{"formula": "SnNbTa (100) surface", "sg": "I4mm", "case": "3.5-Å-thick slab", "xc": "PBEsol", "work function Φ [eV]": 4.0}
{"formula": "Ga₄N₃As", "sg": "P3m1", "case": "-1.5% (101̄0) biaxial strain", "xc": "r2SCAN+D3(BJ)-ATM", "atomic volume [Å³/atom]": 13}
{"formula": "Sr3Au2Sb2", "sg": "C2/m", "xc": "r2SCAN+rVV10", "reflectance dip wavelength [nm]": 620, "reflectance at the local minimum of the reflection spectrum [%]": 31}
{"formula": "calcium ferrite-type CaAl2O4", "sg": "Pnma", "case": "at 4 GPa", "xc": "PBEsol", "m_e* [m0]": 0.82}
{"formula": "Pt₆Pd₅Fe", "sg": "Cmmm", "xc": "r2SCAN", "Fe 3d PDOS at E_F (states/eV/Fe atom)": 0.34, "Pd 4d PDOS at E_F (states/eV/Pd atom)": 0.88, "Pt 5d PDOS at E_F (states/eV/Pt atom)": 0.93}
{"formula": "MgPb2SnTe4", "sg": "P2/m", "xc": "HSE06", "remark": "doubtful", "m_e* [m0]": 0.22}
{"formula": "SnV₂", "sg": "I4/mmm", "xc": "LDA", "atomic volume [Å³/atom]": 15}
{"formula": "A15 PtV₃", "xc": "rVV10", "density of electronic states g(E) within roughly 0.2 eV on either side of the Fermi level [states/eV per atom]": 1.525}
{"formula": "Zn3MoO6", "sg": "R3", "xc": "r2SCAN", "shear elastic modulus [GPa]": 34, "elastic modulus (E) [GPa]": 91}
{"formula": "Ca2RuRh3Si4", "sg": "P-4m2", "xc": "r2SCAN", "ε″ (interband, 0.5 eV)": 33, "ε″ (interband, 0.75 eV)": 31, "ε″ (interband, 1 eV)": 24, "ε″ (interband, 1.25 eV)": 17, "ε″ (interband, 1.5 eV)": 15, "ε″ (interband, 2 eV)": 16}
{"formula": "CuLuCsSe₃", "sg": "P2₁/m", "xc": "r2SCAN+rVV10", "number of 5p electrons per cesium atom in filled states": 6.0, "band center ε_5p − E_F of occupied Cs states [eV]": -8.13, "number of 5d electrons per lutetium atom in filled states": 2.0, "number of 4f electrons per lutetium atom in filled states": 14, "band center ε_4f − E_F of occupied Lu states [eV]": -4.06, "number of 3d electrons per copper atom in filled states": 9.6}
{"formula": "ordered Hg₀.₅Zn₀.₅S₀.₅Se₀.₅", "sg": "Pm", "xc": "r2SCAN", "theoretical minimum direct energy gap [eV]": 0.454}